Compound  Symmetry  System  Theory  Remark  Result
PdSiTe  Pca2_1  -  PBEsol  doubtful: the average over energy may be far from the value at the Fermi level itself, and can even change the other way  density of states within about 0.4 eV of the Fermi level 0.204 states/eV per atom
Sn2Co2CuAg3  R-3m  Pt_{Cu}, 1 in every 4 substituted  HSEsol  -  density of states within about 0.4 eV of the Fermi level 0.237 states/eV per atom; spin polarisation near the Fermi level -15.52 %; largest spin moment on one atom 1.991 μB
RuMo3C2N2  P-3m1  Sn_{Mo} (next to 3 C and 3 N), 1 in every 12 substituted  r2SCAN  -  density of states within about 0.4 eV of the Fermi level 0.563 states/eV per atom
Zn5YMg7  Cm  -  r²SCAN+rVV10  -  density of states within about 0.4 eV of the Fermi level 0.296 states/eV per atom
ZrTi3Mo6Cr2  R3m  -  HSE06  -  density of states within about 0.4 eV of the Fermi level 0.440 states/eV per atom
BiGaS  C2/m  -  rev-vdW-DF2  -  density of states within about 0.4 eV of the Fermi level 0.070 states/eV per atom
VIr2HfO8  C222  -  SCAN  -  density of states within about 0.4 eV of the Fermi level 0.438 states/eV per atom
Mn5B2Sn  I4/mcm  -  PBEsol  -  density of states within about 0.4 eV of the Fermi level 0.829 states/eV per atom; spin polarisation near the Fermi level 7.84 %; largest spin moment on one atom 1.676 μB
Ni12Yb2As7  P-6  Co_{Ni} (9-fold site), x_Co = 8.33%  PBEsol  -  density of states within about 0.4 eV of the Fermi level 1.264 states/eV per atom
Cu2Ni4IrCo  I4/mmm  -  PBEsol  -  density of states within about 0.4 eV of the Fermi level 1.123 states/eV per atom; spin polarisation near the Fermi level -23.57 %; shear modulus (Hill average) 103.6 GPa; Young's modulus (Hill average) 269.1 GPa; highest zone-centre vibration of the computed cell 282.2 cm⁻¹; largest spin moment on one atom 1.654 μB
eta-carbide Cr3Nb3C  -  vanadium at the chromium position (6-fold site), 1 in every 12 substituted  r2SCAN  doubtful: the average over energy may be far from the value at the Fermi level itself, and can even change the other way  density of states within about 0.4 eV of the Fermi level 0.665 states/eV per atom
CoFe3Nb2  R-3m  Ru_{Fe}, 1 in every 12 substituted  vdW-DF2  -  density of states within about 0.4 eV of the Fermi level 1.286 states/eV per atom; spin polarisation near the Fermi level -0.26 %; net spin moment of the cell 11.89 μB; largest spin moment on one atom 1.245 μB
Ta2Hf3Se9Te  P3m1  -  rVV10  -  density of states within about 0.4 eV of the Fermi level 0.339 states/eV per atom
V5S8  C2/m  Zn_{V} (site 1 of 3), 1 in every 10 substituted  r2SCAN  -  density of states within about 0.4 eV of the Fermi level 0.444 states/eV per atom; spin polarisation near the Fermi level 9.11 %; net spin moment of the cell 11.53 μB; largest spin moment on one atom 1.681 μB
IrZnBr6  P-3  -  SG4  -  density of states within about 0.4 eV of the Fermi level 0.669 states/eV per atom
NbS2  P-6m2  -  HSEsol  -  density of states within about 0.4 eV of the Fermi level 0.613 states/eV per atom